DFT results

Cu6S5Se (C222)
functional: r2SCAN meta-GGA
E_f: -0.28 eV per atom

InN (F-43m)
functional: r2SCAN meta-GGA
density: 6.85 g/cm^3
cohesive energy: 3.68 eV per atom
density of states at the Fermi level: 0.002 per eV per atom
observed: density = 6.97 g/cm³ (cubic, X-ray); InN (P63mc): cohesive energy = 3.86 eV per atom (heats of formation)

pyrite-type CdO2, -2.4% biaxial strain in the (110) plane
functional: DFT (PBEsol)
remark: without LO-TO splitting
maximum zone-center phonon frequency (no LO-TO splitting): 872 cm-1

HfNbFe (Imma)
functional: SG4
remark: without LO-TO splitting
maximum zone-center phonon frequency (no LO-TO splitting): 322 cm-1